Calculated properties

Crystal, Theory, Remark, Vibrational contribution to the entropy at 300 K [k_B per atom], Zero-point energy per atom [meV/atom]
Fe72Ta9B19 glass (at.%), r2SCAN, a learned potential made the glass, 3.14, 46.9
(HfO2)0.621(Y2O3)0.193(Al2O3)0.186 glass, r2SCAN+rVV10, a learned potential made the glass, 2.29, 71.0